Simulation summary

the ML α-In₂Se₃ (tetrahedral indium down)/lead (111) interface was studied in r2SCAN+rVV10, where its unrelaxed work of separation equals 0.334 J/m², its spacing equals 3.381 Å, its work function of the contact equals 3.815 eV and its change of vacuum level on adding the sheet equals 1.613 eV. Sr4PdBi2Sb2 in C2/m was studied in HSE06 hybrid DFT, where its theoretical band gap equals 0.0 eV. A sheet of InGeS3 in C2/m (1 layer) was studied in MACE-MPA-0+D3(BJ) (machine-learned potential), where its energy of formation equals -0.4 eV/atom. Within r2SCAN+rVV10, RbTiO(NO₃)₃ in P2₁, monoclinic is found to have a static permittivity of 6. Sr2Pd6P3 in P-62m was studied in r2SCAN meta-GGA, where its unscreened plasma energy of free electrons equals 2.76 eV, its least unscreened plasma energy over polarisations equals 2.50 eV, its lowest plasmon equals 13.74 eV, its sunlight absorbed by an opaque piece equals 47 %, its daylight through a 10 nm film equals 27 % and its width of hyperbolic range equals 0.00 eV. Ti₂RuPdSb₂ in I-42d, tetragonal was studied in r2SCAN meta-GGA (remark: signs depend on the cell's orientation), where its Pockels coefficient (r63) equals 1.68 pm/V and its Pockels coefficient (r41) equals 1.32 pm/V. Within r2SCAN meta-GGA, Sc12ZnAl3 in P4/mmm is found to have a site moments (Zn) of -0.04 μB. Within r2SCAN+rVV10, RbBaPS4 in Pnma is found to have a shear modulus of 11.5 GPa, a Young's modulus of 29.7 GPa, a Poisson ratio of 0.30, a density of 3.29 g/cm³, a hydrostatic bulk modulus of 23.8 GPa and a universal anisotropy index of 1.6. Within DFT (PBEsol), ScAl3N4 in P3m1 (-1% biaxial strain in the (0001) plane) is found to have a volume of 11 Å³/atom. Within DFT (PBEsol), Ni₂Bi in Fd-3m, cubic is found to have a lowest optical phonon at the zone centre (negative if imaginary) of -42.33 cm⁻¹. Within HSEsol, CaNb2O6 in C2/m is found to have a theoretical band gap of 5.3 eV. ZrOTe in P4/nmm, tetragonal was studied in HSE06 + spin-orbit coupling, where its undoped conductivity over relaxation time (600 K) equals 0.00043 ×10¹⁸ per Ω m s and its undoped conductivity over relaxation time (900 K) equals 0.025 ×10¹⁸ per Ω m s. Mg₂HfAu₃ in P4/mmm, tetragonal was studied in r2SCAN meta-GGA, where its volume equals 18 Å³/atom. Rb2LiCoH6 in P-3m1 was studied in HSE06 hybrid DFT, where its theoretical band gap equals 4.7 eV. NaB₆C₆N₁₂H₃₀I in R-3, rhombohedral was studied in r2SCAN+rVV10, where its mean Bader charge (Na) equals 0.89 e, its mean Bader charge (B) equals 1.99 e, its mean Bader charge (C) equals 0.59 e, its mean Bader charge (N) equals -1.39 e, its mean Bader charge (H) equals 0.03 e and its mean Bader charge (I) equals -0.69 e. C₁₁H₁₀Cl₄N₂Pd in P-1, triclinic was studied in r2SCAN+rVV10, where its mean Bader basin volume (N) equals 12.1 Å³, its mean Bader basin volume (H) equals 5.9 Å³, its mean Bader basin volume (Pd) equals 17.8 Å³, its mean Bader basin volume (C) equals 10.2 Å³ and its mean Bader basin volume (Cl) equals 30.1 Å³.